Simulation summary

monoclinic manganese platinum selenide (Mn₂PtSe₆) in C2/m | r2SCAN+rVV10 | Cv(50 K): 63.0 J/(mol K) | Cv(100 K): 141.3 J/(mol K) | Cv(200 K): 196.2 J/(mol K) | Cv(298 K): 211.5 J/(mol K) | Cv(600 K): 221.4 J/(mol K) | Cv(1000 K): 223.2 J/(mol K)
orthorhombic barium magnesium fluoride (BaMgF₄) in Cmc2₁ | DFT (r2SCAN) | Cv(50 K): 27.6 J/(mol K) | Cv(100 K): 66.6 J/(mol K) | Cv(200 K): 111.6 J/(mol K) | Cv(298 K): 129.6 J/(mol K) | Cv(600 K): 144.0 J/(mol K) | Cv(1000 K): 147.6 J/(mol K)